Simulation summary

BaLi₂AlS₄ (I222, #23) by r2SCAN → unit-cell volume (16 atoms) 359.9 Å³
Ca₄Au₃Zn (Pmm2, #25) by r2SCAN → unit-cell volume (Z = 1) 203.3 Å³
BeGa2Ti3 (P-3m1) by PBEsol → volume of the conventional unit cell 86.52 Å³, number of formula units Z 1
HfSSe (Pm, #6) by rev-vdW-DF2 → unit-cell volume (Z = 4) 281.3 Å³
A15 triniobium aluminide (Pm3̄n, #223) by PBEsol → cell volume (8 atoms) 135.9 Å³
PbMn₂Cl₆ (P3̄1m, #162) by PBEsol → unit cell volume (9 atoms) 222.4 Å³
BaSrZrTaO₆ (P4/nmm, #129) by SevenNet-0 (machine-learned potential) → volume of the unit cell (20 atoms) 288.5 Å³
SrPbZrTiO₆ (Pmm2, #25) by PBEsol → unit cell volume 133.0 Å³, number of formula units Z 1
Mg₂Al (P6̄2m, #189) by r2SCAN → volume of the conventional unit cell (9 atoms) 182.7 Å³
Li₅NiOF₅ (P4/mmm, #123) by r²SCAN+U → unit cell volume 99.48 Å³, number of formula units Z 1
Hf₂NiAsP (P6₃/mmc, #194) by r2SCAN → cell volume V (10 atoms) 162.4 Å³
TaW₇ (I4/mmm, #139) by PET-MAD-S 1.6 (machine-learned potential) → unit-cell volume (Z = 2) 258.5 Å³